Calculated properties

KPuTe4 (potassium plutonium telluride) in P4/nbm
functional: r²SCAN+rVV10
total spin moment: 0.00 μB per formula unit

Mn2Pb5BiO10 in I4/mmm
functional: PBE+U
remark: another spin order may be lower
magnetic moment: 7.06 μB per formula unit

antiperovskite La3AlN
functional: r²SCAN
net moment m per formula unit: 0.00 μ_B

La2CoZrO6 (lanthanum cobalt zirconium oxide) in P4/mmm
functional: GGA-PBEsol
remark: doubtful
net magnetic moment: 0.45 μB/formula unit